DFT results

MnBiSbTe4 [R3m]; PBE+D3(BJ); unit cell volume (hexagonal axes) 625.1 Å³; number of formula units Z 3; volume per atom 29.77 Å³